compound  symmetry  functional  result
Li7O3  P2/m  DFT (r2SCAN)  cell volume 762.4 Å³; number of formula units Z 8
CrNb3S6  #182  DFT (PBEsol)  cell volume (20 atoms) 335.7 Å³
RbTlIn2Cl4  P2/m  PET-MAD-S 1.6 (machine-learned potential)  cell volume (Z = 1) 268.1 Å³
Hg3ZnSe4  #160  DFT (PBEsol)  cell volume (hexagonal axes) 651.6 Å³; number of formula units Z 3
Si24Se47S  #1  rev-vdW-DF2  cell volume (72 atoms) 1995 Å³
Zr2GeSiO8  #10  DFT (PBEsol)  cell volume 128.6 Å³; number of formula units Z 1; volume per atom 10.72 Å³
SnPtSe4  #156  PBE+rVV10L  cell volume 146.4 Å³; number of atoms in the cell 6
pyrite-type SiO2  -  DFT (r2SCAN)  cell volume (12 atoms) 87.72 Å³
LaCuMo2O8  #5  DFT (r2SCAN)  cell volume (24 atoms) 323.8 Å³
LaPtCu4  #216  DFT (r2SCAN)  cell volume (24 atoms) 366.5 Å³
CsPb2F5  #139  r2SCAN+rVV10+SOC  cell volume 296.6 Å³; number of formula units Z 2
La2GaAlO6  #148  DFT (r2SCAN)  cell volume (hexagonal axes) 340.2 Å³; number of formula units Z 3; volume per atom 11.34 Å³